Calculated properties

r²SCAN gives Ca2Ga4GePt3 [P-4m2] a formation energy relative to the convex hull of 50 meV atom⁻¹, an energy of cohesion of 4.45 eV/atom, a N(EF) of 0.43 per eV per atom, a band-structure Sommerfeld coefficient γ_band of 10.2 mJ/(mol K²), a mass per unit volume of 8.89 g/cm³ and a spin-orbit-corrected formation energy per atom of -0.784 eV/atom.
r²SCAN gives CTi2Zn [P63/mmc] a vibrational contribution to the entropy at 50 K of 9.6 J/(mol K), a vibrational contribution to the entropy at 100 K of 28.0 J/(mol K), a vibrational contribution to the entropy at 200 K of 64.8 J/(mol K), a vibrational contribution to the entropy at 298 K of 94.4 J/(mol K), a vibrational contribution to the entropy at 600 K of 156.0 J/(mol K) and a vibrational contribution to the entropy at 1000 K of 205.2 J/(mol K).
r2SCAN+rVV10 gives K3Pu2HfSe6 [C2/m] a formation energy relative to the convex hull of 7 meV atom⁻¹, an energy of cohesion of 4.48 eV/atom, a N(EF) of 0.58 per eV per atom, a band-structure Sommerfeld coefficient γ_band of 16.4 mJ/(mol K²), a mass per unit volume of 6.11 g/cm³ and a spin-orbit-corrected formation energy per atom of -1.702 eV/atom.
r²SCAN gives AgCu2GeSe4 [I-42m] a formation energy relative to the convex hull of 9 meV atom⁻¹, an energy of cohesion of 3.35 eV/atom, a N(EF) of 0.70 per eV per atom, a band-structure Sommerfeld coefficient γ_band of 13.20 mJ/(mol K²) and a mass per unit volume of 5.76 g/cm³.
r²SCAN gives Sr2TiRuO6 [I4/m] a formation energy relative to the convex hull of 0.0 meV atom⁻¹, an energy of cohesion of 5.93 eV/atom, a N(EF) of 0.20 per eV per atom, a band-structure Sommerfeld coefficient γ_band of 4.7 mJ/(mol K²) and a mass per unit volume of 5.82 g/cm³.
r²SCAN predicts that Au5GeMg [P4/mmm] has a formation energy relative to the convex hull of 62 meV atom⁻¹, an energy of cohesion of 3.42 eV/atom, a N(EF) of 0.33 per eV per atom, a band-structure Sommerfeld coefficient γ_band of 5.53 mJ/(mol K²), a mass per unit volume of 14.11 g/cm³ and a spin-orbit-corrected formation energy per atom of -0.182 eV/atom.
r²SCAN predicts that GaNiSc [C2/m] has a formation energy relative to the convex hull of 54 meV atom⁻¹, an energy of cohesion of 4.47 eV/atom, a N(EF) of 0.61 per eV per atom, a band-structure Sommerfeld coefficient γ_band of 4.29 mJ/(mol K²) and a mass per unit volume of 6.12 g/cm³.
r²SCAN gives MgRh2Ga [P4/mmm] a formation energy relative to the convex hull of 9 meV atom⁻¹, an energy of cohesion of 4.58 eV/atom, a N(EF) of 0.29 per eV per atom, a band-structure Sommerfeld coefficient γ_band of 2.76 mJ/(mol K²) and a mass per unit volume of 8.97 g/cm³.
r²SCAN gives PbTaTi2 [P4/mmm] a lowest zone-centre optic mode frequency (negative when imaginary) of 100.7 cm⁻¹, an orientation-averaged linear thermal expansion coefficient αL(300 K) of 9.022 ppm/K, a mode-averaged Grüneisen parameter at T = 300 K of 1.657, an isobaric heat capacity at 300 K of 97.44 J/(mol K) and an absolute entropy at 298.15 K of 139.00 J/(mol K).
r²SCAN predicts that BaRhAl11 [C2/m] has a formation energy relative to the convex hull of 77 meV atom⁻¹, an energy of cohesion of 3.87 eV/atom, a N(EF) of 0.35 per eV per atom, a band-structure Sommerfeld coefficient γ_band of 10.8 mJ/(mol K²) and a mass per unit volume of 3.84 g/cm³.
PBEsol+DMFT gives iron dioxide (FeO2) [P42nm] (uniaxially strained by +1.6% along [100]) an electronic heat capacity coefficient of 60.21 mJ/(mol K²).
PBEsol+DMFT predicts that CoIr [Pm-3m] (cell parameters taken from IrAl) has an electronic heat capacity coefficient of 33.42 mJ/(mol K²).
r²SCAN predicts that BiCa2GaO6 [P21/c] has a CV,m at 50 K of 27 J/(mol K), a CV,m at 100 K of 85 J/(mol K), a CV,m at 200 K of 164 J/(mol K), a CV,m at 298 K of 201 J/(mol K), a CV,m at 600 K of 235 J/(mol K) and a CV,m at 1000 K of 244 J/(mol K).
r²SCAN predicts that Hf2MgZr6 [P-6m2] has a formation energy relative to the convex hull of 99 meV atom⁻¹, an energy of cohesion of 5.32 eV/atom, a N(EF) of 0.98 per eV per atom, a band-structure Sommerfeld coefficient γ_band of 20.79 mJ/(mol K²), a mass per unit volume of 7.34 g/cm³ and a spin-orbit-corrected formation energy per atom of 0.072 eV/atom.
PBEsol+DMFT gives Sc3CoNiPt [I4/mmm] an electronic heat capacity coefficient of 15.048 mJ/(mol K²).
r2SCAN, quasi-harmonic to first order, at constant pressure, with the electrons' part, if any predicts that C2CoSc [P4/nmm] has a heat capacity at constant pressure at 300 K (r2SCAN) of 73.2 J/(mol K).